First-principles data

| crystal | symmetry | theory | calculated band gap [eV] |
|---|---|---|---|
| WMnAs2 | Pmn21 | r2SCAN | 0.00 |